DFT results

[r²SCAN] ZrB12 (space group Fm-3m, no. 225), +2.4% equibiaxial strain in (111), other strain components zero: density of states within about 0.4 eV of the Fermi level = 0.100 states/eV per atom, energy relative to the unstrained cell = 17.47 meV/atom, mean in-plane stress, positive in tension = 14.27 GPa
[r²SCAN] Sc5HfIr6 (space group Immm, no. 71): mean Bader basin volume (Sc) = 9.5 Å³, mean Bader basin volume (Hf) = 12.0 Å³, mean Bader basin volume (Ir) = 23.6 Å³
[GGA-PBEsol] Al2NP (space group P3m1, no. 156): lowest optical phonon at the zone centre (negative if imaginary) = 145.2 cm⁻¹
[r²SCAN] TaMnP (space group P2_1/m, no. 11): magnetisation = 0.18 T, spin polarisation at Fermi level = 15 %
[r²SCAN] Y3Ni7Ge4 (space group C2/m, no. 12): reflectance (450 nm) = 48 %, reflectance (550 nm) = 53 %, reflectance (633 nm) = 54 %, reflectance (650 nm) = 55 %
[r²SCAN+U] Bi2NiScO6 (space group Pc, no. 7): shear modulus = 65.6 GPa, Young's modulus = 170 GPa, Poisson ratio = 0.30, density = 8.24 g/cm³, hydrostatic bulk modulus = 140 GPa, universal anisotropy index = 0.07
[r²SCAN] LaBe13 (space group Fm-3c, no. 226): net moment = 0.00 μB/atom
[r²SCAN+rVV10] Sr6Sb2ON (space group Fm-3m, no. 225): mean Bader basin volume (Sr) = 20.2 Å³, mean Bader basin volume (Sb) = 55.1 Å³, mean Bader basin volume (O) = 16.9 Å³, mean Bader basin volume (N) = 19.4 Å³
[r²SCAN] La3BiSn4O14 (space group R-3m, no. 166): volume = 13.9 Å³/atom
[r²SCAN] jeppeite (K2Ti6O13): mean Bader charge (K) = 0.87 e, mean Bader charge (Ti) = 2.33 e, mean Bader charge (O) = -1.21 e
[r²SCAN+rVV10 with HSE06 band edges] Cu2HgSiTe4 (110)/SrF2 (111) heterointerface: valence offset (film less substrate) = 5.09 eV, conduction offset (film less substrate) = -3.29 eV
[r²SCAN] Gd2Co2Hg (space group Cmmm, no. 65): resistivity times mean free path along worst axis = 21.7 ×10⁻¹⁶ Ω m², spin polarisation of current = -23 %
[r²SCAN+rVV10] Sr2Au3Sn (space group Pmm2, no. 25): net moment = 0.00 μB/atom
[r²SCAN+rVV10] Ca3SnO (110)/Ba2ZnSb2 (010) junction: work of separation = 0.51 J/m², shortest distance across = 3.17 Å, interface dipole = -0.15 eV
[r²SCAN] MgSiAsP (space group I212121), at 600 K: lattice thermal conductivity within one 100 nm grain (a) = 4.3 W/(m K), lattice thermal conductivity within one 100 nm grain (b) = 4.7 W/(m K), lattice thermal conductivity within one 100 nm grain (c) = 3.8 W/(m K)
[vdW-DF-cx] SrCu3 (space group R-3m), (11-20) surface, 8.3 Å film: calculated band gap = 0.00 eV
[HSE] Zr3WN6 (space group Ibca, no. 73): calculated least direct gap = 1.56 eV, calculated band gap with spin-orbit coupling = 1.52 eV
[r²SCAN] SrPd6Sn4 (space group P-6m2, no. 187): nearest neighbours (Pd–Sn) = 2.65 Å, nearest neighbours (Sr–Sn) = 3.35 Å
[GGA-PBEsol] CdCu2SnTe3Se (space group Cm, no. 8): density of states within about 0.2 eV of the Fermi level = 0.061 states/eV per atom
[r²SCAN] NiIr3 (space group I4/mmm, no. 139): largest atomic moment = 0.75 μB, magnetisation = 0.28 T, size of the spin polarisation at Fermi level = 20 %, lead of parallel spins over the best other order = 16 meV per magnetic atom
[r²SCAN with HSE06's shift] amorphous Hf87Y13 oxide (remark: a learned potential made the glass): calculated Tauc gap = 5.485 eV, refractive index at 633 nm = 2.095
[r²SCAN+rVV10, from the Fermi surface] Na3Sn4S8 (space group C2/m): mean plasma frequency = 2.84 eV
[r²SCAN] CuSi2 (space group P4/mmm, no. 123) (remark: doubtful): lowest optical phonon at the zone centre (negative if imaginary) = 60.54 cm⁻¹
[r²SCAN] (0001)-oriented SrHfS2 surface (space group P6_3/mmc, no. 194): surface energy = 0.93 J/m2